Simulation summary

At the DD-r2SCANH with spin-orbit coupling level, Zn2TeS (Cm) shows an excess of the smallest direct bandgap over the fundamental bandgap at the DD-r2SCANH level of 0.00 eV.